DFT results

K3B6O10Br (R3m) by DFT (PBEsol) -> heat of formation -2.42 eV/atom
Sr2ZnSn2OS6 (P-421m) by r2SCAN+D4 -> heat of formation -1.43 eV/atom
hexagonal YGaO3 (P63cm) by DFT (r2SCAN) -> heat of formation -2.99 eV/atom
Nb3Si (I-4) by DFT (r2SCAN) -> heat of formation -0.45 eV/atom
Cu9Cd3O16 (P-4) by r2SCAN+U -> heat of formation -0.76 eV/atom
MnNiN (P2/m), 1/1 superlattice by SevenNet-0 (machine-learned potential) -> heat of formation -0.14 eV/atom
RaAcAgTe3 (Cmcm) by r2SCAN+rVV10 -> heat of formation -1.54 eV/atom
Sn2GeO6 (P21/c) by r2SCAN+rVV10 -> heat of formation -1.89 eV/atom
Hf2Au (I4/mmm) by r2SCAN+rVV10 -> heat of formation -0.46 eV/atom
BaAg2 (P6/mmm) by mBEEF -> heat of formation -0.39 eV/atom
Ni2Co3 (I4/mmm) by MS1 (remark: doubtful: it includes the strain energy of another functional's geometry) -> heat of formation -0.02 eV/atom
InB (R-3m) by DFT (r2SCAN) -> heat of formation 0.37 eV/atom
Cs2K2CdP2 (R-3m) by DFT (r2SCAN) -> heat of formation -0.46 eV/atom
Ba2AuIn4Sn3 (P-4m2) by DFT (r2SCAN) -> heat of formation -0.48 eV/atom
Ta2WMo8 (C2/m) by DFT (r2SCAN) -> heat of formation -0.08 eV/atom
Sr4PdZn (C2/c) by DFT (r2SCAN) -> heat of formation -0.24 eV/atom
Ba2Nb2TeO10 (Pbca) by DFT (r2SCAN) -> heat of formation -2.69 eV/atom
CoNi9Al2 (P-1) by DFT (r2SCAN) -> heat of formation -0.21 eV/atom
GdHS (P-6m2) by DFT (r2SCAN) -> heat of formation -1.74 eV/atom
Cd2BiPO6 (Cmc21) by DFT (PBEsol) -> heat of formation -1.69 eV/atom
Sc2RuCo (Fm-3m) by DFT (r2SCAN) -> heat of formation -0.44 eV/atom
K2Th2SnTe6 (C2/m) by r2SCAN+rVV10 -> heat of formation -1.22 eV/atom
InB4P5 (R3m) by SOGGA -> heat of formation -0.20 eV/atom
Y2MnSi (Amm2) by DFT (r2SCAN) -> heat of formation -0.52 eV/atom